r²SCAN gives ThMnCoSrO6 [P-1] an average volume per atom of 11.7 Å^3/atom.